Simulation summary

With r2SCAN+rVV10, we obtain for YAsS4 in P-1 (at 600 K) a frequency below which heat is carried (50%) of 36 cm-1 and a frequency below which heat is carried (90%) of 107 cm-1.
With r2SCAN, we obtain for CuRhSiS4 in No. 74 (temp. 300 K) a frequency below which heat is carried (50%) of 58 cm-1 and a frequency below which heat is carried (90%) of 168 cm-1.
Calculations on MnFeSbO6 in No. 102 (temp. 600 K) with r2SCAN+U yield a frequency below which heat is carried (50%) of 93 cm-1 and a frequency below which heat is carried (90%) of 242 cm-1.
Calculations on La3AlVS7 in No. 173 (temp. 300 K) with r2SCAN yield a frequency below which heat is carried (50%) of 38 cm-1 and a frequency below which heat is carried (90%) of 117 cm-1.
Calculations on SrMnSbO6 in No. 149 (temp. 600 K) with r2SCAN+U yield a frequency below which heat is carried (50%) of 62 cm-1 and a frequency below which heat is carried (90%) of 158 cm-1.
Calculations on Ba2Bi2S5 in No. 12 (temp. 300 K) with r2SCAN+rVV10 yield a frequency below which heat is carried (50%) of 34 cm-1 and a frequency below which heat is carried (90%) of 156 cm-1.
Calculations on Zn4SeS3 in No. 215 (temp. 600 K) with r2SCAN yield a frequency below which heat is carried (50%) of 45 cm-1 and a frequency below which heat is carried (90%) of 86 cm-1.
With r2SCAN, we obtain for Mg2Si2As3P in No. 5 (temp. 600 K) a frequency below which heat is carried (50%) of 48 cm-1 and a frequency below which heat is carried (90%) of 120 cm-1.